According to DFT (r2SCAN), Li2BaSiS4 (I-42m) has a S_vib(50 K) of 19.2 J/(mol K), a S_vib(100 K) of 63.2 J/(mol K), a S_vib(200 K) of 148.8 J/(mol K), a S_vib(298 K) of 213.6 J/(mol K), a S_vib(600 K) of 343.2 J/(mol K) and a S_vib(1000 K) of 442.4 J/(mol K). According to DFT (r2SCAN), rhombohedral double perovskite Ba₂BiTaO₆ has a S_vib(50 K) of 45 J/(mol K), a S_vib(100 K) of 114 J/(mol K), a S_vib(200 K) of 225 J/(mol K), a S_vib(298 K) of 306 J/(mol K), a S_vib(600 K) of 466 J/(mol K) and a S_vib(1000 K) of 590 J/(mol K). According to r²SCAN+U, LaTi(PO₄)₂ (C2) has a S_vib(50 K) of 14 J/(mol K), a S_vib(100 K) of 53 J/(mol K), a S_vib(200 K) of 134 J/(mol K), a S_vib(298 K) of 205 J/(mol K), a S_vib(600 K) of 366 J/(mol K) and a S_vib(1000 K) of 506 J/(mol K). At the DFT (r2SCAN) level, PbO₂ (lead(IV) oxide) (C2/m) shows a S_vib(50 K) of 9.0 J/(mol K), a S_vib(100 K) of 24.0 J/(mol K), a S_vib(200 K) of 51.3 J/(mol K), a S_vib(298 K) of 73.8 J/(mol K), a S_vib(600 K) of 120.3 J/(mol K) and a S_vib(1000 K) of 157.2 J/(mol K). In the lab, PbO2 (P42/mnm) shows a standard entropy of 68.6 J/(mol K) (298.15 K).